Computed values

Crystal; Space group; Functional; Drude plasma energy ħΩ_p [eV]; Root-mean-square Fermi velocity [×10⁵ m/s]; Product of resistivity and mean free path [×10⁻¹⁶ Ω m²]; min. plasma freq. [eV]; Maximum plasma frequency [eV]; ρλ product along the best axis [×10⁻¹⁶ Ω m²]
rhombohedral Co8ZrMg3; R3m, rhombohedral; r²SCAN; 3.68; 2.79; 12.7; 3.34; 3.84; 11.5